D022 vanadium trialuminide (space group I4/mmm, No. 139), holes by r²SCAN + SOC (remark: The undoped crystal's own electrons and holes change the coefficient by 10 μV/K or more up to 10²¹ per cm³ at 300 K, up to 10²¹ at 600 K and up to 10²¹ at 900 K, and the second set's often at heavier doping and lower temperature too. Those values hang on the overlap, and on giving electrons and holes the same relaxation time. HSE06 gives these bands no gap) → Seebeck coefficient at 900 K (doping 1e+18 per cm³) 5 μV/K, Seebeck coefficient at 900 K (doping 1e+19 per cm³) 5 μV/K, Seebeck coefficient at 900 K (doping 1e+20 per cm³) 11 μV/K, Seebeck coefficient at 900 K (doping 1e+21 per cm³) 58 μV/K
ZnSc₂Se₄ (space group Fd3̄m, No. 227), electrons by HSE06 + SOC → Seebeck coefficient at 900 K (doping 1e+18 per cm³) -442 μV/K, Seebeck coefficient at 900 K (doping 1e+19 per cm³) -272 μV/K, Seebeck coefficient at 900 K (doping 1e+20 per cm³) -111 μV/K